DFT results

K2NbI2Br4 [C2/m, no. 12]; r2SCAN+rVV10; cell volume: 610.7 Å³; number of atoms in the cell: 18
Ca3Ir [Pnma, no. 62]; DFT (r2SCAN); cell volume (Z = 4): 460.2 Å³